First-principles data

We ran r2SCAN+rVV10 on Y3HfSb5 (space group P63/mcm, No. 193) and found that its E above hull is 86 meV per atom, its cohesive energy (E_coh) is 4.76 eV/atom, its DOS(EF) is 0.38 per eV per atom, its bare Sommerfeld coefficient is 8.10 mJ/(mol K²), its mass density is 7.57 g/cc and its energy of formation including the spin-orbit interaction is -1.022 eV/atom. We ran PBEsol+DMFT on VP4 (space group C2/c, No. 15) (-2.4% biaxial strain in the (100) plane) and found that its Sommerfeld constant is 7.425 mJ/(mol K²). When Sc9HfZr2 (space group P4/mmm) is calculated with r2SCAN meta-GGA, the E above hull is 102 meV per atom, the cohesive energy (E_coh) is 4.41 eV/atom, the DOS(EF) is 1.18 per eV per atom, the bare Sommerfeld coefficient is 33.4 mJ/(mol K²), the mass density is 4.39 g/cc and the energy of formation including the spin-orbit interaction is 0.093 eV/atom. We ran r2SCAN meta-GGA on SrMg5 (space group P6/mmm, No. 191) and found that its E above hull is 19 meV per atom, its cohesive energy (E_coh) is 1.78 eV/atom, its DOS(EF) is 0.53 per eV per atom, its bare Sommerfeld coefficient is 7.44 mJ/(mol K²) and its mass density is 2.08 g/cc. We ran r2SCAN meta-GGA on Cu5Sn4 with 7/15 of the Cu sublattice occupied by Au and 5/12 of the Sn sublattice by Zn and found that its relative formation volume ΔVf/V_elements is 0.536 %, its energy of formation ΔEf is -0.114 eV/atom and its energy relative to the lowest-energy decomposition products is 0.026 eV/atom. When Ti2B3 (space group Cmcm) is calculated with r2SCAN+DMFT at 600 K with a fixed double counting, the spectral weight on magnetic ions normalised to the total at the poorer edge of the DMFT energy gap, assigned 0 if there is no gap or a broad band sets it is 0.00 % and the electronic heat capacity coefficient by DMFT is 3.45 mJ/(mol K²). When Sr2Cu5Au12 (space group R-3m, No. 166) is calculated with r2SCAN meta-GGA, the E above hull is 36 meV per atom, the cohesive energy (E_coh) is 3.66 eV/atom, the DOS(EF) is 0.27 per eV per atom, the bare Sommerfeld coefficient is 12.2 mJ/(mol K²), the mass density is 13.7 g/cc and the energy of formation including the spin-orbit interaction is -0.294 eV/atom. We ran r2SCAN meta-GGA on ScAg5Zn6 (space group Immm) and found that its E above hull is 68 meV per atom, its cohesive energy (E_coh) is 2.35 eV/atom, its DOS(EF) is 0.33 per eV per atom, its bare Sommerfeld coefficient is 9.4 mJ/(mol K²) and its mass density is 8.44 g/cc. When AgIn2AsS2 (space group I-4m2, No. 119) is calculated with r2SCAN+rVV10, the isochoric heat capacity CV at T = 50 K is 55.8 J/(mol K), the isochoric heat capacity CV at T = 100 K is 95.4 J/(mol K), the isochoric heat capacity CV at T = 200 K is 130.2 J/(mol K), the isochoric heat capacity CV at T = 298 K is 139.8 J/(mol K), the isochoric heat capacity CV at T = 600 K is 147.0 J/(mol K) and the isochoric heat capacity CV at T = 1000 K is 148.8 J/(mol K). When Hf2Ti3P2 (space group C2/m, No. 12) is calculated with r2SCAN meta-GGA, the E above hull is 67 meV per atom, the cohesive energy (E_coh) is 5.78 eV/atom, the DOS(EF) is 0.65 per eV per atom, the bare Sommerfeld coefficient is 10.78 mJ/(mol K²), the mass density is 8.08 g/cc and the energy of formation including the spin-orbit interaction is -0.991 eV/atom. When Sc4RhPt2Zn (space group R-3m, No. 166) is calculated with r2SCAN meta-GGA, the E above hull is 9 meV per atom, the cohesive energy (E_coh) is 5.34 eV/atom, the DOS(EF) is 0.48 per eV per atom, the bare Sommerfeld coefficient is 9.04 mJ/(mol K²), the mass density is 8.73 g/cc and the energy of formation including the spin-orbit interaction is -1.033 eV/atom. We ran r2SCAN meta-GGA on Pd5Al in which nickel replaces 10 of 20 palladium atoms (remark: it fails the test of stability) and found that its relative formation volume ΔVf/V_elements is -2.98 %, its energy of formation ΔEf is -0.3124 eV/atom and its energy relative to the lowest-energy decomposition products is 0.1159 eV/atom. We ran r2SCAN meta-GGA on CaAu (space group Cmcm) and found that its isochoric heat capacity CV at T = 50 K is 25.0 J/(mol K), its isochoric heat capacity CV at T = 100 K is 39.8 J/(mol K), its isochoric heat capacity CV at T = 200 K is 46.8 J/(mol K), its isochoric heat capacity CV at T = 298 K is 48.4 J/(mol K), its isochoric heat capacity CV at T = 600 K is 49.6 J/(mol K) and its isochoric heat capacity CV at T = 1000 K is 49.8 J/(mol K). We ran PBEsol+DMFT on Ni2Ru3 (space group Immm, No. 71) and found that its Sommerfeld constant is 24.110 mJ/(mol K²). When Ba7SbS5 (space group Cmcm) is calculated with r2SCAN+rVV10, the E above hull is 27 meV per atom, the cohesive energy (E_coh) is 4.71 eV/atom, the DOS(EF) is 0.18 per eV per atom, the bare Sommerfeld coefficient is 5.7 mJ/(mol K²), the mass density is 4.47 g/cc and the energy of formation including the spin-orbit interaction is -2.116 eV/atom. We ran r2SCAN meta-GGA on Li3PaPu2S6 (space group C2/m, No. 12) and found that its E above hull is 31 meV per atom, its cohesive energy (E_coh) is 4.79 eV/atom, its DOS(EF) is 0.51 per eV per atom, its bare Sommerfeld coefficient is 14.4 mJ/(mol K²), its mass density is 6.00 g/cc and its energy of formation including the spin-orbit interaction is -1.833 eV/atom. We ran PBEsol+DMFT on Pt3Ni (space group P4/mmm, No. 123) (+1.6% uniaxial strain along [001]) and found that its Sommerfeld constant is 21.968 mJ/(mol K²). We ran r2SCAN meta-GGA on VMnFeSi (space group F-43m, No. 216) and found that its E above hull is 0.0 meV per atom, its cohesive energy (E_coh) is 4.72 eV/atom, its DOS(EF) is 0.07 per eV per atom, its bare Sommerfeld coefficient is 0.60 mJ/(mol K²) and its mass density is 7.25 g/cc. When Y2Pt3CuGa4 (space group P-4m2, No. 115) is calculated with r2SCAN meta-GGA, the E above hull is 24 meV per atom, the cohesive energy (E_coh) is 4.97 eV/atom, the DOS(EF) is 0.52 per eV per atom, the bare Sommerfeld coefficient is 12.2 mJ/(mol K²), the mass density is 10.15 g/cc and the energy of formation including the spin-orbit interaction is -0.903 eV/atom. We ran r2SCAN meta-GGA on CeNi4PdH7 (space group F-43m) and found that its E above hull is 32 meV per atom, its cohesive energy (E_coh) is 3.59 eV/atom, its DOS(EF) is 0.22 per eV per atom, its bare Sommerfeld coefficient is 6.6 mJ/(mol K²) and its mass density is 7.55 g/cc. We ran r2SCAN+rVV10 on La2CoSb4 (space group P-4m2, No. 115) and found that its E above hull is 70 meV per atom, its cohesive energy (E_coh) is 4.37 eV/atom, its DOS(EF) is 0.40 per eV per atom, its bare Sommerfeld coefficient is 6.65 mJ/(mol K²), its mass density is 7.07 g/cc and its energy of formation including the spin-orbit interaction is -0.859 eV/atom. We ran r2SCAN meta-GGA on MgIr2Sn (space group P4/mmm) and found that its E above hull is 108 meV per atom, its cohesive energy (E_coh) is 5.08 eV/atom, its DOS(EF) is 0.50 per eV per atom, its bare Sommerfeld coefficient is 4.72 mJ/(mol K²), its mass density is 13.83 g/cc and its energy of formation including the spin-orbit interaction is -0.247 eV/atom. When a-Hf-Al-O-N (cation ratio Hf:Al = 57:43, N/(N+O) = 0.18) is calculated with r2SCAN+rVV10 (remark: a learned potential made the glass), the phonon contribution to the entropy at room temperature is 2.12 k_B per atom and the phonon zero-point energy is 76.9 meV per atom. We ran r2SCAN meta-GGA on NiFe2Se4 (space group C2/m, No. 12) and found that its E above hull is 100 meV per atom, its cohesive energy (E_coh) is 3.74 eV/atom, its DOS(EF) is 0.36 per eV per atom, its bare Sommerfeld coefficient is 5.95 mJ/(mol K²) and its mass density is 6.32 g/cc.